Task: estimate the r²SCAN result for YLuAl6 (P-6m2).
Answer: unit cell volume 151.9 Å³, number of formula units Z 1 and volume per atom 18.99 Å³

Q: What does r²SCAN+rVV10 give for CuMg2N2 (I4/mmm)?
A: The unit cell volume (10 atoms) is 112.5 Å³.

Task: estimate the PBEsol result for Ce2ZrO6 (P-3m1).
Answer: unit cell volume (Z = 1) 111.0 Å³

Q: What does PBE give for Sr2ScRuO6 (R-3)?
A: The unit cell volume (hexagonal axes, Z = 3) is 390.3 Å³.